DFT results

Task: estimate the r2SCAN+rVV10 result for LiN3O4·2H2O (C2/c).
Answer: E_hull 154 meV per atom, cohesive energy (E_coh) 3.76 eV per atom and density ρ 1.92 g/cm³